DFT results

With DFT (PBEsol), we obtain for Na3InCl6 (R3) a formation energy of -1.57 eV per atom. With r2SCAN+D3(BJ)-ATM, we obtain for a 2D form of TaTi₂Sn₂Se₁₀ (C2/m, no. 12) (thickness 1 layer) a formation energy of -0.77 eV per atom. Calculations on zinc selenide (P4₂/mnm, no. 136) with r2SCAN+rVV10 yield a formation energy of -0.77 eV per atom. In the lab, ZnSe (zincblende, F-43m) shows a formation enthalpy of -163.2 kJ/mol (300 K). With SCAN+rVV10, we obtain for LiAgHgBr₄ (I4̄, no. 82) a formation energy of -0.94 eV per atom.